First-principles data

| formula | space group | functional | formation energy per atom [eV atom⁻¹] |
|---|---|---|---|
| HgBa₂B₂S₆ | C2/m, No. 12 | r2SCAN | -1.19 |
| InCaO₂I | C2/m, No. 12 | HSE06 | -1.99 |
| Ni₅Ti₃P₄ | Pm, No. 6 | r2SCAN | -0.97 |
| Nb₄HfCo₂Se₁₂ | C2/m, No. 12 | r2SCAN+rVV10 | -0.85 |